Crystal & Space group & Functional & Volume [Å³/atom] \\
\hline
C8H6N2S3 & P21/c & r2SCAN+rVV10 & 12 \\